Simulation summary

When cubic Y4CoAl (F-43m, no. 216) is calculated with r²SCAN, the mean spins within spheres (Co) is 0.60 μB.